{"formula": "rock-salt SnTe", "sg": "Fm-3m", "xc": "LAK", "unit cell volume [Å³]": 278.8, "number of formula units Z": 4}
{"formula": "BaSrCaPbSe₄", "sg": "P1", "xc": "r²SCAN", "cell volume V [Å³]": 741.3, "number of formula units Z": 3}
{"formula": "rubidium cobalt neptunium oxide Rb₂CoNp₃O₁₂", "sg": "P1", "xc": "r²SCAN+U", "cell volume V [Å³]": 312.7, "number of atoms in the cell": 18}
{"formula": "vanadium hafnium niobium carbide VHf₃NbC₅", "sg": "Imm2", "xc": "GGA-PBEsol", "unit cell volume [Å³]": 226.0, "number of atoms in the cell": 20}
{"formula": "Y3HfZr2P6", "sg": "C2/m", "xc": "GGA-PBEsol", "conventional cell volume (Z = 2) [Å³]": 470.5}
{"formula": "ScTaO₃(SO₄)", "sg": "C2/c", "xc": "r²SCAN+rVV10", "unit cell volume (80 atoms) [Å³]": 974.4, "volume per atom [Å³]": 12.18}
{"formula": "KZnPO4", "sg": "P21", "xc": "r²SCAN", "volume of the unit cell [Å³]": 401.2, "number of atoms in the cell": 28, "volume per atom [Å³]": 14.33}
{"formula": "strontium iridium tantalum oxide Sr₁₂IrTa₇O₃₂", "sg": "P1", "xc": "HSE", "volume of the unit cell (52 atoms) [Å³]": 796.1}
{"formula": "Rb₄NiSbCl₁₂", "sg": "Cmmm", "xc": "r²SCAN+U+rVV10", "unit cell volume [Å³]": 963.0, "number of formula units Z": 2}
{"formula": "cerium osmium iridium silicide Ce₂OsIr₃Si₄", "sg": "P4̄m2", "xc": "GGA-PBE", "unit cell volume [Å³]": 171.6, "number of formula units Z": 1, "volume per atom [Å³]": 17.16}
{"formula": "lithium europium arsenide LiEuAs", "sg": "P6₃/mmc", "xc": "r²SCAN+rVV10", "unit cell volume [Å³]": 130.9, "number of atoms in the cell": 6, "volume per atom [Å³]": 21.81}
{"formula": "Zr₄Ta₄SiGe₃", "sg": "Pm", "xc": "HSE", "unit-cell volume [Å³]": 219.0, "number of formula units Z": 1}
{"formula": "Zr4NbZn5", "sg": "P4/mmm", "xc": "r²SCAN", "cell volume V (10 atoms) [Å³]": 178.7}
{"formula": "TiSi₃C₄", "sg": "Cm", "xc": "GGA-PBEsol", "conventional cell volume [Å³]": 175.4, "number of atoms in the cell": 16}
{"formula": "Nb₃TiSi₂Sn₂", "sg": "P3m1", "xc": "GGA-PBEsol", "unit cell volume [Å³]": 148.6, "number of atoms in the cell": 8}
{"formula": "Ca-Pd-In compound Ca₂PdIn", "sg": "P4/mmm", "xc": "DFT-LDA", "unit cell volume (Z = 1) [Å³]": 91.61, "volume per atom [Å³]": 22.90}
{"formula": "TaCo4Cu", "sg": "F-43m", "xc": "PET-OMat-S (machine-learned potential)", "unit cell volume (24 atoms) [Å³]": 287.8}
{"formula": "indium aluminum phosphide In₃AlP₄", "sg": "Pmm2", "xc": "HSE", "volume of the unit cell [Å³]": 194.0, "number of formula units Z": 1}
{"formula": "copper cadmium aluminum selenide CuCd₂AlSe₄", "sg": "Cm", "xc": "r²SCAN", "unit cell volume (16 atoms) [Å³]": 401.8}
{"formula": "Ni-Zn compound NiZn₃", "sg": "I4/mmm", "xc": "r²SCAN", "volume of the unit cell [Å³]": 100.6, "number of atoms in the cell": 8}
{"formula": "ordered Zr₀.₅Ti₀.₅O₂", "sg": "P3̄m1", "xc": "DFT-LDA", "unit cell volume (6 atoms) [Å³]": 73.37}
{"formula": "titanium ruthenium oxide TiRu₃O₈", "sg": "Immm", "xc": "GGA-PBE", "unit-cell volume [Å³]": 257.7, "number of atoms in the cell": 24, "volume per atom [Å³]": 10.74}
{"formula": "B7N6Sb", "sg": "I-4m2", "xc": "GFN1-xTB (tight binding)", "cell volume V [Å³]": 208.1, "number of formula units Z": 2}
{"formula": "Tl₂Te₃ (dithallium tritelluride)", "sg": "Cc", "xc": "r²SCAN+rVV10", "cell volume V (20 atoms) [Å³]": 698.0}
{"formula": "Mg₃S₂Se", "sg": "P3m1", "xc": "GGA-PBE", "volume of the unit cell (Z = 2) [Å³]": 292.0}
{"formula": "Ba-Sr-Ga compound BaSr₂Ga", "sg": "I4/mmm", "xc": "r²SCAN", "unit cell volume (Z = 4) [Å³]": 708.6}
{"formula": "rocksalt rubidium hydride", "xc": "GGA-PBEsol", "cell volume (8 atoms) [Å³]": 208.1}
{"formula": "ZrNbAlC", "sg": "P-6m2", "xc": "SevenNet-0 (machine-learned potential)", "volume of the unit cell (Z = 2) [Å³]": 128.8}
{"formula": "potassium iridium sulfide K₄IrS₄", "sg": "C2/m", "xc": "MACE-MPA-0 (machine-learned potential)", "remark": "not the ground state", "cell volume (18 atoms) [Å³]": 535.0}
{"formula": "ordered GaAs₀.₂₅Sb₀.₇₅", "sg": "P4̄3m", "xc": "GGA-PBE", "conventional cell volume [Å³]": 230.4, "number of atoms in the cell": 8, "volume per atom [Å³]": 28.80}
{"formula": "Sr-Ag-Ga compound SrAg₂Ga", "sg": "Pnma", "xc": "r²SCAN", "volume of the conventional unit cell (16 atoms) [Å³]": 361.8, "volume per atom [Å³]": 22.61}
{"formula": "In₂NAs", "sg": "P3m1", "xc": "PET-OMat-S (machine-learned potential)", "unit cell volume [Å³]": 89.31, "number of formula units Z": 1}